DFT results

r2SCAN+rVV10 gives the potassium sodium indium chloride KNaIn2Cl8 (space group I-4, #82) a distance to the next valence band of 0.00 eV.

r2SCAN+rVV10 gives the cesium rubidium zinc phosphide Cs2Rb2ZnP2 (space group R-3m, #166) a formation energy of -0.51 eV per atom.

r2SCAN+rVV10 with HSE06 band edges predicts that a cubic SrS(100)/hexagonal SrAs(10-10) heterostructure has a valence offset (film less substrate) of -1.85 eV and a conduction offset (film less substrate) of 0.998 eV.

DFT-r2SCAN gives intermetallic Hf2Au2In (space group P4_2/mnm, #136) a states at the Fermi level per eV per atom of its element (Hf 5d) of 0.66, a states at the Fermi level per eV per atom of its element (Au 5d) of 0.080, a states at the Fermi level per eV per atom of its element (In 5s) of 0.034 and a states at the Fermi level per eV per atom of its element (In 5p) of 0.12.